Calculated properties

formula & symmetry & functional & result \\
\hline
monoclinic La2Ti2O7 & - & revPBE & unit cell volume 590.9 Å³; number of atoms in the cell 44 \\
GeCO4 & #9 & PBEsol & unit cell volume (Z = 4) 265.3 Å³ \\
In5GaSbPAs4 & #6 & PET-OMat-S (machine-learned potential) & unit cell volume (12 atoms) 350.2 Å³; volume per atom 29.18 Å³ \\
YCu2InO4 & #164 & r²SCAN & unit cell volume (8 atoms) 116.2 Å³ \\
Ba2ZrSnO6 & #225 & r²SCAN & unit cell volume (40 atoms) 579.5 Å³ \\
antifluorite Mg2Ge & Fm-3m & LDA & unit cell volume 249.3 Å³; number of formula units Z 4 \\
BaSO4 & #63 & SevenNet-0 (machine-learned potential) & unit cell volume 423.5 Å³; number of formula units Z 4 \\
Li2CrF6 & #136 & r2SCAN+rVV10 & unit cell volume (18 atoms) 180.0 Å³; volume per atom 10.00 Å³ \\
LaY2Ni4Ga2 & #12 & r²SCAN & unit cell volume (Z = 2) 329.0 Å³ \\
C16H8F6 & #15 & r2SCAN+rVV10 & unit cell volume (Z = 4) 1222 Å³ \\
β-NiS & - & MACE-MPA-0 (a learned potential that was trained on PBE), at its own relaxed structure and not DFT's & unit cell volume (hexagonal axes, 18 atoms) 250.9 Å³ \\
RbKSc2P2O & #107 & r²SCAN & unit cell volume (Z = 2) 320.4 Å³ \\
CdPt3 & #221 & SevenNet-l3i5 (machine-learned potential) & unit cell volume 66.33 Å³; number of atoms in the cell 4; volume per atom 16.58 Å³ \\
Sc2IrCo & #225 & r²SCAN & unit cell volume (16 atoms) 258.7 Å³ \\
ScGa2Al3 & #123 & r²SCAN & unit cell volume (12 atoms) 202.4 Å³ \\
W3ReS8 & P-6m2 & rev-vdW-DF2 & unit cell volume (12 atoms) 214.5 Å³ \\
thio-LISICON Li4GeS4 & - & BLYP & unit cell volume (36 atoms) 716.0 Å³ \\
Zr3Pt & #223 & PBEsol & unit cell volume 156.2 Å³; number of atoms in the cell 8 \\
La2Ir3Al9 & #63 & r²SCAN & unit cell volume (56 atoms) 975.0 Å³ \\
BaMg2PAs & #156 & r²SCAN & unit cell volume (5 atoms) 130.0 Å³ \\
Y3Co7Cu2 & #166 & PBEsol & unit cell volume (hexagonal axes, Z = 3) 504.4 Å³ \\
ZrHfN2 & #187 & AM05 & unit cell volume (4 atoms) 46.10 Å³ \\
CuAsTe2 & #166 & r²SCAN & unit cell volume (hexagonal axes) 276.7 Å³; number of formula units Z 3; volume per atom 23.06 Å³ \\
Cs3KAu2As2 & #6 & PBEsol+D3(BJ) & unit cell volume (8 atoms) 249.6 Å³ \\